Calculated properties

trigonal Br8LiMn2Rb3 (P-3m1); r2SCAN+U+rVV10; net magnetic moment μ: 0.00 Bohr magnetons per atom